Fm-3m Ir(100) on F-43m TiPtGe(100) by r²SCAN+rVV10 (remark: this method failed a lab check: work of separation) => work of interfacial separation 4.50 J/m2